crystal, symmetry, theory, remark, result
V7MnCa12O32, P1, r2SCAN, -, unit cell volume (52 atoms) 654.7 Å³; volume per atom 12.59 Å³
Fe3Ni5Si6B2, P1, r2SCAN, -, cell volume V (16 atoms) 162.4 Å³
Y5In3O12, P1, PBEsol, -, unit cell volume 263.9 Å³; number of formula units Z 1; volume per atom 13.20 Å³
TiNbSiGe, Pm, SevenNet-0 (machine-learned potential), -, unit cell volume 126.9 Å³; number of formula units Z 2; volume per atom 15.86 Å³
Nb5TaAs6, P-6m2, r2SCAN, -, unit cell volume 210.7 Å³; number of formula units Z 1
Nb3C2N, Immm, PET-OMAD-S (machine-learned potential), -, cell volume V 130.8 Å³; number of formula units Z 2
Ag2Sr6N, P21/c, r2SCAN, -, volume of the conventional unit cell 633.2 Å³; number of formula units Z 2
Au6AgCa3Ge4, Imm2, r2SCAN, -, unit cell volume (Z = 2) 560.6 Å³; volume per atom 20.02 Å³
Zn4TaZr, F-43m, HSE12s, -, volume of the conventional unit cell 383.3 Å³; number of formula units Z 4
GaTi2, P63/mmc, MACE-MPA-0 (machine-learned potential), -, volume of the conventional unit cell 97.51 Å³; number of atoms in the cell 6; volume per atom 16.25 Å³
CrCsBr3, C2/c, r²SCAN+rVV10, -, cell volume V (20 atoms) 625.6 Å³
Z phase (TaCrN), -, r2SCAN, -, volume of the conventional unit cell 66.66 Å³; number of formula units Z 2; volume per atom 11.11 Å³
Sc2LiAgTe4, Ima2, MACE-MPA-0+D3(BJ) (machine-learned potential), -, unit cell volume (32 atoms) 809.6 Å³; volume per atom 25.30 Å³
wurtzite GaAs, P63mc, r2SCAN, -, unit cell volume 90.98 Å³; number of formula units Z 2
InSc3YN5, I4mm, PBEsol, -, volume of the conventional unit cell 243.4 Å³; number of formula units Z 2
NaCl-type LuN, -, LAK, -, unit cell volume 108.0 Å³; number of formula units Z 4; volume per atom 13.50 Å³
VF3, Pm-3m, MS1, -, volume of the unit cell (Z = 1) 58.16 Å³
Ba2PaPuO6, P21/c, r²SCAN+U, -, unit cell volume (20 atoms) 348.6 Å³; volume per atom 17.43 Å³
rock-salt TiC, Fm-3m, PET-MAD-S 1.6 (machine-learned potential), -, unit cell volume (Z = 4) 82.01 Å³
Sn3Cu2SiN4, P-421m, r²SCAN+rVV10, -, volume of the conventional unit cell (80 atoms) 1443 Å³; volume per atom 18.04 Å³
Mn2CaBaO6, P-6m2, PBE, not the ground state, unit cell volume (10 atoms) 131.6 Å³
In4AgNa3S8, R-3m, PBE, -, "unit cell volume (hexagonal axes, 48 atoms) 1010 Å³; volume per atom 21.05 Å³"
Ba3PBi, P63/mmc, PET-OMat-S (machine-learned potential), -, volume of the conventional unit cell (10 atoms) 428.3 Å³
Ga2AgPtSr, P4/nmm, r2SCAN, -, volume of the unit cell (10 atoms) 207.5 Å³
Hf2ZrZnN, Cmcm, r2SCAN, -, volume of the unit cell (Z = 4) 330.8 Å³; volume per atom 16.54 Å³
C49 HfSi2, -, r2SCAN, -, unit cell volume 194.3 Å³; number of atoms in the cell 12
CuSiSO2, Pmc21, rVV10, -, volume of the unit cell 148.1 Å³; number of formula units Z 2
InCsSe, Cmcm, PBEsol, -, unit cell volume (Z = 4) 424.1 Å³
SnLaAl, P63/mmc, HSE06, -, conventional cell volume (Z = 2) 158.8 Å³
L12 Pt3Ag, Pm-3m, PET-OMat-S (machine-learned potential), -, unit cell volume 63.92 Å³; number of atoms in the cell 4; volume per atom 15.98 Å³
SnZnHfSc, P4mm, PET-OMat-S (machine-learned potential), -, cell volume (4 atoms) 81.39 Å³
TiHfSi4C6, Cm, HISS, -, cell volume V 275.2 Å³; number of formula units Z 2; volume per atom 11.47 Å³